DFT results

* neodymium phosphide NdP₅ [P2₁/m]: HISS (remark: other calculations of this phase find no net moment) total spin moment per formula unit 3.00 μB